Simulation summary

With r²SCAN, we obtain for SrAg3F12 (R-3c) a formation energy relative to the convex hull of 58 meV/atom, a crystal binding energy relative to isolated atoms of 2.95 eV per atom, a density of states at the Fermi energy of 0.57 per eV per atom, an unrenormalized Sommerfeld coefficient γ_0 of 21.4 mJ/(mol K²) and a density of 4.87 g/cm^3.

Calculations on B2 Mn5 P1 (I4/mcm) with r²SCAN yield a formation energy relative to the convex hull of 10 meV/atom, a crystal binding energy relative to isolated atoms of 4.42 eV per atom, a density of states at the Fermi energy of 0.56 per eV per atom, an unrenormalized Sommerfeld coefficient γ_0 of 10.64 mJ/(mol K²) and a density of 6.84 g/cm^3.

With r²SCAN, harmonic, we obtain for Nb2CH (P3m1) a ratio of the frequencies just above and just below the lowest phonon gap in r2SCAN (1 for a gapless spectrum) of 2.17, a vibrational zero-point energy at the r²SCAN level of 104.9 meV/atom and a r²SCAN-calculated S_vib at 298 K of 62.4 J/(mol K).

With r²SCAN, we obtain for Sc3PtGa3 (C2/m) a formation energy relative to the convex hull of 25 meV/atom, a crystal binding energy relative to isolated atoms of 4.63 eV per atom, a density of states at the Fermi energy of 0.48 per eV per atom, an unrenormalized Sommerfeld coefficient γ_0 of 7.98 mJ/(mol K²), a density of 6.74 g/cm^3 and a formation energy with SOC of -0.869 eV per atom.

Calculations on Ga6 Mg1 Zn6 (P6/mmm) with r²SCAN yield a formation energy relative to the convex hull of 98 meV/atom, a crystal binding energy relative to isolated atoms of 2.06 eV per atom, a density of states at the Fermi energy of 0.30 per eV per atom, an unrenormalized Sommerfeld coefficient γ_0 of 9.1 mJ/(mol K²) and a density of 6.44 g/cm^3.

With r²SCAN, we obtain for Ti8ON7 (Fm-3m) a formation energy relative to the convex hull of 2 meV/atom, a crystal binding energy relative to isolated atoms of 6.66 eV per atom, a density of states at the Fermi energy of 0.39 per eV per atom, an unrenormalized Sommerfeld coefficient γ_0 of 14.7 mJ/(mol K²) and a density of 5.41 g/cm^3.

Calculations on Ba5In2 (Ibam) with r²SCAN yield a formation energy relative to the convex hull of 8 meV/atom, a crystal binding energy relative to isolated atoms of 2.53 eV per atom, a density of states at the Fermi energy of 0.29 per eV per atom, an unrenormalized Sommerfeld coefficient γ_0 of 4.76 mJ/(mol K²) and a density of 4.72 g/cm^3.

Calculations on C5 Nb1 Ti5 (C2/m) with r²SCAN yield a formation energy relative to the convex hull of 32 meV/atom, a crystal binding energy relative to isolated atoms of 7.08 eV per atom, a density of states at the Fermi energy of 0.34 per eV per atom, an unrenormalized Sommerfeld coefficient γ_0 of 8.9 mJ/(mol K²) and a density of 5.25 g/cm^3.

With PBEsol+DMFT, we obtain for Co2 Hf1 Zn1 Zr1 (Imm2) an electronic heat capacity coefficient of 11.570 mJ/(mol K²).

With r²SCAN, we obtain for In6 Mg1 Y5 (Immm) a formation energy relative to the convex hull of 51 meV/atom, a crystal binding energy relative to isolated atoms of 3.60 eV per atom, a density of states at the Fermi energy of 0.56 per eV per atom, an unrenormalized Sommerfeld coefficient γ_0 of 15.7 mJ/(mol K²) and a density of 6.21 g/cm^3.

With r²SCAN, we obtain for BeCuGaSe3 (Cm) a lowest zone-centre optic mode frequency (negative when imaginary) of 69.56 cm⁻¹, an α_V/3 (300 K) of 8.560 ×10⁻⁶ K⁻¹, an overall Grueneisen parameter (T = 300 K) of 1.009, a constant-pressure heat capacity at 300 K of 135.96 J/(mol K) and an entropy at 298.15 K of 188.34 J/(mol K).

Calculations on Cu1 Hf4 Ir3 (Pmm2) with r²SCAN yield a formation energy relative to the convex hull of 33 meV/atom, a crystal binding energy relative to isolated atoms of 7.16 eV per atom, a density of states at the Fermi energy of 0.54 per eV per atom, an unrenormalized Sommerfeld coefficient γ_0 of 10.08 mJ/(mol K²), a density of 15.9 g/cm^3 and a formation energy with SOC of -0.828 eV per atom.

Calculations on Sc3 Se2 Sn1 (Immm) with r²SCAN yield a formation energy relative to the convex hull of 51 meV/atom, a crystal binding energy relative to isolated atoms of 4.84 eV per atom, a density of states at the Fermi energy of 0.37 per eV per atom, an unrenormalized Sommerfeld coefficient γ_0 of 5.28 mJ/(mol K²), a density of 5.14 g/cm^3 and a formation energy with SOC of -1.438 eV per atom.

With PBEsol+DMFT, we obtain for Co3 Ir1 Ni2 (P2/m) an electronic heat capacity coefficient of 83.40 mJ/(mol K²).

With r²SCAN, we obtain for TbAl2Ge2 (P-3m1) a formation energy relative to the convex hull of 0.0 meV/atom, a density of states at the Fermi energy of 0.29 per eV per atom, an unrenormalized Sommerfeld coefficient γ_0 of 3.40 mJ/(mol K²) and a density of 5.74 g/cm^3.

Calculations on Nb1 Pt7 (C2/m) with r²SCAN yield a formation energy relative to the convex hull of 32 meV/atom, a crystal binding energy relative to isolated atoms of 6.19 eV per atom, a density of states at the Fermi energy of 0.70 per eV per atom, an unrenormalized Sommerfeld coefficient γ_0 of 13.12 mJ/(mol K²), a density of 19.57 g/cm^3 and a formation energy with SOC of -0.391 eV per atom.

Calculations on Se6 Sn2 Tl3 Y1 (C2/m) with r²SCAN+rVV10 yield a formation energy relative to the convex hull of 40 meV/atom, a crystal binding energy relative to isolated atoms of 3.70 eV per atom, a density of states at the Fermi energy of 0.50 per eV per atom, an unrenormalized Sommerfeld coefficient γ_0 of 14.3 mJ/(mol K²), a density of 7.01 g/cm^3 and a formation energy with SOC of -0.781 eV per atom.

Calculations on Pt6 Ti5 Zn1 (Immm) with r²SCAN yield a formation energy relative to the convex hull of 37 meV/atom, a crystal binding energy relative to isolated atoms of 5.85 eV per atom, a density of states at the Fermi energy of 0.64 per eV per atom, an unrenormalized Sommerfeld coefficient γ_0 of 18.1 mJ/(mol K²), a density of 13.45 g/cm^3 and a formation energy with SOC of -0.923 eV per atom.

With r²SCAN, we obtain for Al5 La2 Pt3 (Cmc21) a formation energy relative to the convex hull of 76 meV/atom, a crystal binding energy relative to isolated atoms of 5.29 eV per atom, a density of states at the Fermi energy of 0.53 per eV per atom, an unrenormalized Sommerfeld coefficient γ_0 of 12.5 mJ/(mol K²), a density of 8.55 g/cm^3 and a formation energy with SOC of -1.002 eV per atom.

With r²SCAN, we obtain for C19 Y15 (P4/mnc) a formation energy relative to the convex hull of 4 meV/atom, a crystal binding energy relative to isolated atoms of 6.54 eV per atom, a density of states at the Fermi energy of 0.25 per eV per atom, an unrenormalized Sommerfeld coefficient γ_0 of 20.1 mJ/(mol K²) and a density of 5.01 g/cm^3.

With PBEsol+DMFT, we obtain for MoRe2B4 (Immm) an electronic heat capacity coefficient of 9.205 mJ/(mol K²).

With PBEsol+DMFT, we obtain for Hf2VS4Se2 (P3m1) an electronic heat capacity coefficient of 18.621 mJ/(mol K²).

With r²SCAN, we obtain for Ga9 Rh4 Y11 (Cmmm) a formation energy relative to the convex hull of 69 meV/atom, a crystal binding energy relative to isolated atoms of 4.63 eV per atom, a density of states at the Fermi energy of 0.48 per eV per atom, an unrenormalized Sommerfeld coefficient γ_0 of 26.9 mJ/(mol K²) and a density of 6.42 g/cm^3.

Calculations on Ac2 Fe1 O6 Zn1 (C2/m) with r²SCAN+U yield a formation energy relative to the convex hull of 0.0 meV/atom, a density of states at the Fermi energy of 0.12 per eV per atom, an unrenormalized Sommerfeld coefficient γ_0 of 2.7 mJ/(mol K²), a density of 8.91 g/cm^3 and a formation energy with SOC of -2.724 eV per atom.

Calculations on O1 Ti3 (R32) with PBEsol+DMFT yield an electronic heat capacity coefficient of 5.584 mJ/(mol K²).

With r²SCAN, we obtain for Ag1 Pt6 Rh1 (P4/mmm) a formation energy relative to the convex hull of 24 meV/atom, a crystal binding energy relative to isolated atoms of 5.31 eV per atom, a density of states at the Fermi energy of 0.96 per eV per atom, an unrenormalized Sommerfeld coefficient γ_0 of 18.08 mJ/(mol K²), a density of 18.7 g/cm^3 and a formation energy with SOC of -0.001 eV per atom.

With r²SCAN, we obtain for Mg3 O4 Zn1 (Cm) a volume V at T = 300 K of 11.92 Å3/atom, a ρ(300 K) of 3.52 g/cm^3, a B_static of 128 GPa, a volumetric elastic modulus at 0 K of 124 GPa, a volumetric elastic modulus at 300 K of 123 GPa and a Cp at 300 K of 149.6 J/(mol K).

With r²SCAN, we obtain for NaYb(SO4)F (C2/c) a formation energy relative to the convex hull of 155 meV/atom, a crystal binding energy relative to isolated atoms of 4.70 eV per atom, a density of states at the Fermi energy of 0.21 per eV per atom, an unrenormalized Sommerfeld coefficient γ_0 of 4.00 mJ/(mol K²), a density of 4.46 g/cm^3 and a formation energy with SOC of -2.400 eV per atom.

Calculations on delta-Pd2Al3 (P-3m1) with r²SCAN, harmonic, at constant volume yield a constant-volume heat capacity at 298 K (r2SCAN, harmonic approximation) of 113.0 J/(mol K).

Calculations on F18 In1 Sb3 (P-3c1) with r²SCAN+rVV10 yield a molar heat capacity at constant volume at 50 K of 108 J/(mol K), a molar heat capacity at constant volume at 100 K of 231 J/(mol K), a molar heat capacity at constant volume at 200 K of 372 J/(mol K), a molar heat capacity at constant volume at 298 K of 442 J/(mol K), a molar heat capacity at constant volume at 600 K of 515 J/(mol K) and a molar heat capacity at constant volume at 1000 K of 537 J/(mol K).

Calculations on O2 Pb1 Pd1 (Imma) with r²SCAN yield an entropy of lattice vibrations at 50 K of 14.0 J/(mol K), an entropy of lattice vibrations at 100 K of 36.8 J/(mol K), an entropy of lattice vibrations at 200 K of 75.6 J/(mol K), an entropy of lattice vibrations at 298 K of 106.0 J/(mol K), an entropy of lattice vibrations at 600 K of 168.4 J/(mol K) and an entropy of lattice vibrations at 1000 K of 218.0 J/(mol K).

Calculations on InSn5 (P-1) with r²SCAN yield a formation energy relative to the convex hull of 104 meV/atom, a crystal binding energy relative to isolated atoms of 3.01 eV per atom, a density of states at the Fermi energy of 0.44 per eV per atom, an unrenormalized Sommerfeld coefficient γ_0 of 6.24 mJ/(mol K²), a density of 7.18 g/cm^3 and a formation energy with SOC of 0.105 eV per atom.